Simulation summary

crystal  space group  functional  result
HfPt2Zn3  P6/mmm  r2SCAN  reflectance (450 nm) 47 %; reflectance (550 nm) 47 %; reflectance (633 nm) 61 %; reflectance (650 nm) 64 %
ordered GaSb0.125As0.875  F-43m  r2SCAN  energy above hull 18 meV/atom; cohesive energy 3.24 eV/atom; density 5.32 g/cm³; formation energy with spin-orbit coupling -0.408 eV/atom